Calculated properties

* Sc3FeGe3 in C2/m, (20-1) surface: r2SCAN work function 3.16 eV
* Pb16FeZr15O48 in P1: r2SCAN (remark: the magnetic order is undecided) largest local moment 3.05 μ_B, μ_0M 0.04 T, lowest energy among non-FM spin configurations, referenced to FM 0.0 meV per magnetic atom
* K2CdPt2O6 in C2/m: r2SCAN m_e* 1.90 m₀
* NdB6(111)/TiC(100): r2SCAN+rVV10 work of separation 1.85 J m-2, d_min (film–substrate) 1.65 angstrom, contact potential difference V_CPD -0.645 eV
* Ir4La9RbO24 in I4/m: r2SCAN in-plane (ab) electron effective mass 1.4 m₀
* CuTa2O6 (copper(II) tantalate) in Pmmm: r2SCAN volume per atom 11.8 Å³ per atom
* θ-Al2O3 in C2/m, Ga on Al's site next to a vacancy of Al: HSE06 (remark: Ga_Al–v_Al(-3) may not be converged; shallow levels aren't counted) lowest stable charge state q_min -3 e
* CdH10C8O12 in P-1, hole transport: r2SCAN + spin-orbit coupling maximum power factor per unit relaxation time (PF/τ) at room temperature 17 ×10¹⁰ W/(m K² s), maximum power factor per unit relaxation time (PF/τ) at 600 K 20 ×10¹⁰ W/(m K² s), maximum power factor per unit relaxation time (PF/τ) at 900 K 18 ×10¹⁰ W/(m K² s)
* T′-La438: r2SCAN+U (remark: without LO-TO splitting) maximum zone-center phonon frequency (no LO-TO splitting) 514 cm^-1
* rutile tin dioxide in P4_2/mnm, Zn_{Sn}–In_{Sn}: PBE0 pairing energy (energy cost of separating the pair) for In_{Sn}[-] + Zn_{Sn}[-] -> (In_{Sn}-Zn_{Sn})[2-] -0.05 eV, pairing energy (energy cost of separating the pair) for In_{Sn}[-] + Zn_{Sn}[2-] -> (In_{Sn}-Zn_{Sn})[3-] -0.75 eV
* Ag3LaGa2O6 in C2/m, -1% uniaxial strain along [100]: HSE06 longest Ag bond length in the first coordination shell 2.079 angstrom, ⟨ε_⊥⟩ 0.257 %
* Zn2Zr3 in C2/m: r2SCAN Bader volume averaged over Zr sites 18.6 Å^3, Bader volume averaged over Zn sites 20.9 Å^3
* LaMg3Ca2 in P4/mmm: SevenNet-0 (machine-learned potential) lowest zone-center optical phonon frequency (negative if imaginary) 62.02 cm^-1
* B1 scandium nitride, Zn_{Sc} center, in the growth that favours it most: r2SCAN with HSE06 band edges formation energy E_f of the defect with charge 0 for a Fermi level at the top of the valence band 2.62 eV, formation energy E_f of the defect with charge -1 for a Fermi level at the top of the valence band 2.63 eV
* MgGeN2 (magnesium germanium nitride) in I-42d, Li_{Mg} center: r2SCAN with HSE06 band edges (remark: further charges may be stable) spectral width of the emission at room temperature (e⁻ capture, initial q = 0) 0.54 eV
* Tl2ScPaSe4 in P2/m: r2SCAN+rVV10 ΔE_f -1.27 eV per atom
* La3IrPt2Zn3 in P-62m: r2SCAN DOS(E_F) 0.60 per eV per atom
* C28H18N4O4S4 in P-1: r2SCAN+rVV10 N 2p PDOS per atom integrated over occupied states 3.5, mean energy of the filled nitrogen 2p states measured from the valence band edge -5.90 eV, S 3p PDOS per atom integrated over occupied states 3.8, mean energy of the filled sulfur 3p states measured from the valence band edge -5.09 eV
* 3C-silicon carbide in F-43m: LAK K_0 221 GPa; vs experiment: bulk modulus 210 GPa (β (cubic))
* pyrite-type SiP2 in Pa-3: the RPA on formation and cohesion (on r2SCAN's orbitals) RPA atomization energy per atom 3.88 eV per atom, RPA-calculated E_form -0.16 eV per atom
* HgCs2SiCl6 in Fm-3m: HSE06 calculated smallest direct gap 3.22 eV, calculated E_g (with SOC) 2.67 eV, calculated smallest direct gap including spin–orbit coupling (SOC) 3.20 eV
* Zn3Mg3S4Se2 in P3m1: PET-MAD-S 1.6 (machine-learned potential) K_0 61 GPa
* Al2PtCaSi in I4mm: r2SCAN CIELAB lightness 78, CIELAB a* -2, yellowness (b*) -2, C* 3
* CaHgO2 in R-3m, (01-12) surface: HSE06, as a correction to r2SCAN+rVV10 surface IP_HSE06 6.32 eV, surface electron affinity χ calculated with HSE06 2.50 eV
* Sc8CSe3S3 in R-3m: r2SCAN hyperbolic window width 0.00 eV, average interband contribution to Im(ε) in the 800–2500 nm range 24
* CsMnRhCl6 in P312: HSE06 calculated band gap E_g 3.25 eV
* PuInTl2Br8 in P2/m: r2SCAN+rVV10 effective mass of electrons in the [10−1] direction 13 m₀, electron effective mass along the b axis 22 m₀
* In2AgCa3 in P4/mmm, (110) surface plane, 5.2 Å film: r2SCAN calculated band gap E_g 0.00 eV
* Pd3NiTiHf2As4 in Pm: r2SCAN Bader volume averaged over Hf sites 13.6 Å^3, Bader volume averaged over Ti sites 10.6 Å^3, Bader volume averaged over Ni sites 12.9 Å^3, Bader volume averaged over Pd sites 18.1 Å^3, Bader volume averaged over As sites 20.7 Å^3
* Ga3PTe3 in Cm, hole transport: HSE06 + spin-orbit coupling absolute Seebeck coefficient S(T = 300 K) at doping level N = 1e+18 cm⁻³ 439 uV/K, absolute Seebeck coefficient S(T = 300 K) at doping level N = 1e+19 cm⁻³ 250 uV/K, absolute Seebeck coefficient S(T = 300 K) at doping level N = 1e+20 cm⁻³ 109 uV/K, absolute Seebeck coefficient S(T = 300 K) at doping level N = 1e+21 cm⁻³ 23 uV/K
* YPSe2S2 in P-1: r2SCAN+rVV10 shifted to the HSE06 gap index of refraction at 589 nm almost perpendicular to the ab-plane 2.39, real part of the refractive index at 589 nm with the electric field 45° off the a axis 2.60, refractive index at 589 nm in a direction 35° from the b axis 2.64
* Pt(111)/Cr(111): r2SCAN+rVV10 work of separation 4.89 J m-2, d_min (film–substrate) 2.46 angstrom, contact potential difference V_CPD 2.09 eV